| Formula | Symmetry | Functional | Remark | Result |
|---|---|---|---|---|
| Ga<sub>4</sub>S<sub>3</sub>Te<sub>3</sub> | Immm | MACE-MPA-0 (machine-learned potential) | doubtful: it relaxed to a cell whose proportions differ from the given one's by over 8% | cell volume 465.0 Å³; number of formula units Z 2 |
| CaMg2AgIn4 | R-3m | r²SCAN | - | unit-cell volume (hexagonal axes, 24 atoms) 572.4 Å³ |
| Mo<sub>2</sub>TaN<sub>3</sub> | R32 | SCAN | - | unit-cell volume (hexagonal axes) 184.9 Å³; number of formula units Z 3 |
| AuGeSe<sub>3</sub> | P2<sub>1</sub>/c | r2SCAN+rVV10 | - | unit-cell volume 540.8 Å³; number of formula units Z 4; volume per atom 27.04 Å³ |
| cubic Cu<sub>2</sub>Te | - | r²SCAN | - | unit cell volume (Z = 4) 229.1 Å³ |
| AgFe<sub>3</sub> | Pm-3m | PET-OMat-S (machine-learned potential) | - | conventional cell volume (Z = 1) 53.61 Å³; volume per atom 13.40 Å³ |
| Mo<sub>2</sub>ReNbSe<sub>8</sub> | Imm2 | optB88-vdW | - | unit-cell volume 517.6 Å³; number of atoms in the cell 24 |
| LaCaBa<sub>2</sub>Sb<sub>2</sub> | P-4m2 | HSE | - | unit cell volume (Z = 1) 231.8 Å³ |